First-principles data

## CaSc3Pd8 (R3m, No. 160)
r²SCAN results
R(450 nm): 58 %
R(550 nm): 60 %
R(633 nm): 59 %
R(650 nm): 59 %

## TlKS (Pnma, No. 62)
MS-PBEl results
calculated Eg^dir: 1.768 eV

## Sc6OsO12 (R-3, No. 148)
r²SCAN results
average QTAIM charge of Sc: 2.11 e
average QTAIM charge of Os: 2.61 e
average QTAIM charge of O: -1.27 e

## CaSb4Te7 (P-3m1, No. 164)
HSE06+D3 results
total magnetic moment per atom: 0.00 Bohr magnetons per atom

## NbWTa2Si4 (Pmm2, No. 25)
PBEsol+DMFT results
long-time d-shell moment in the paramagnet (maximum over sites): 0.078 μ_B
maximum instantaneous local moment of a d shell: 1.721 μ_B
quasiparticle mass enhancement factor m*/mb: 1.023

## CdRhNpO6 (P-31c, No. 163)
HSE06 results
calculated energy band gap: 1.29 eV

## amorphous Ti37Zr27Si16B20 (at.%)
r²SCAN results
remark: a learned potential made the glass
300 K resistivity by the Kubo-Greenwood (KG) method: 215 μΩ cm

## CaIr2Ga2 (I4/mmm, No. 139)
r²SCAN results
interband ε2 at 3 eV: 12
interband ε2 at 5 eV: 6.9

## Na3AgLi2Sb2 (P3m1)
PBEsol results
Debye temperature (elastic): 235.7 K

## La2Pd4InSn3 (P-4m2, No. 115)
r²SCAN results
spectral width of the indefinite-permittivity range: 0.00 eV
absorptive part ε2 of the interband dielectric function averaged from 800 to 2500 nm: 26

## BaPd2SnSb (P4/nmm)
r²SCAN results
average QTAIM charge of Ba: 1.28 e
average QTAIM charge of Pd: -0.68 e
average QTAIM charge of Sn: 0.19 e
average QTAIM charge of Sb: -0.11 e

## GaAl2BSb4 (Pm, No. 6)
optPBE-vdW results
lowest optical-branch frequency at the BZ center (negative for an imaginary mode): 52.79 cm^-1